Calculated properties

Formula, Space group, Functional, Remark, Result
Nb₂O₃, R3̄, HSE06 + SOC, "The electrons are so heavy that they may hop rather than move in bands, which the calculation assumes", Seebeck coefficient S of the undoped material at 300 K 551 uV/K; Seebeck coefficient S of the undoped material at 600 K 327 uV/K; Seebeck coefficient S of the undoped material at 900 K 228 uV/K
AgHgSbSe₂, P2₁/m, r2SCAN + SOC, "The undoped crystal's own electrons and holes change the coefficient by 10 μV/K or more up to 10¹⁸ per cm³ at 300 K, up to 10¹⁹ at 600 K and up to 10²⁰ at 900 K, and the second set's often at heavier doping and lower temperature too. Those values, of which some even have their sign reversed, hang on the gap, and on giving electrons and holes the same relaxation time. r2SCAN usually makes a gap too narrow. HSE06 gives these bands a gap of 0.33 eV", Seebeck coefficient S of the undoped material at 600 K -79 uV/K; Seebeck coefficient S of the undoped material at 900 K -73 uV/K
SrMgSi, Pnma, HSE06 + SOC, -, Seebeck coefficient along c at zero doping and T = 300 K 206 uV/K; Seebeck coefficient along c at zero doping and T = 600 K 133 uV/K; Seebeck coefficient along c at zero doping and T = 900 K 103 uV/K
BaAs₂P, C2/m, HSE06 + SOC, -, intrinsic thermopower along the most conductive direction at 600 K -105 uV/K; intrinsic thermopower along the most conductive direction at 900 K -148 uV/K; thermoelectric power of the undoped crystal along its second-best conducting axis at 600 K -448 uV/K; thermoelectric power of the undoped crystal along its second-best conducting axis at 900 K -326 uV/K; zero-doping Seebeck coefficient at 600 K in the third most conductive principal direction 83 uV/K; zero-doping Seebeck coefficient at 900 K in the third most conductive principal direction -48 uV/K
Sc₂Ir₅SiB₂, P4/mbm, r2SCAN + SOC, "The undoped crystal's own electrons and holes change the coefficient by 10 μV/K or more up to 10²¹ per cm³ at 300 K, up to 10²¹ at 600 K and up to 10²¹ at 900 K, and the second set's often at heavier doping and lower temperature too. Those values, of which some even have their sign reversed, hang on the overlap, and on giving electrons and holes the same relaxation time. r2SCAN can close a real gap. HSE06 gives these bands no gap", "Sa (undoped, 300 K) -8 uV/K; Sa (undoped, 600 K) -18 uV/K; Sa (undoped, 900 K) -27 uV/K; Seebeck coefficient along c at zero doping and T = 300 K -23 uV/K; Seebeck coefficient along c at zero doping and T = 600 K -44 uV/K; Seebeck coefficient along c at zero doping and T = 900 K -60 uV/K"
Sr₃SbN, P6₃/mmc, r2SCAN + SOC, -, Seebeck coefficient S of the undoped material at 600 K 168 uV/K; Seebeck coefficient S of the undoped material at 900 K 64 uV/K
InSb₂S₄F, C2/m, r2SCAN + SOC, -, intrinsic thermopower along the most conductive direction at 900 K -736 uV/K; thermoelectric power of the undoped crystal along its second-best conducting axis at 900 K -396 uV/K; zero-doping Seebeck coefficient at 900 K in the third most conductive principal direction -31 uV/K
GeSiSe₃, C2/m, HSE06 + SOC, -, intrinsic thermopower along the most conductive direction at 900 K -258 uV/K; thermoelectric power of the undoped crystal along its second-best conducting axis at 900 K -863 uV/K; zero-doping Seebeck coefficient at 900 K in the third most conductive principal direction -826 uV/K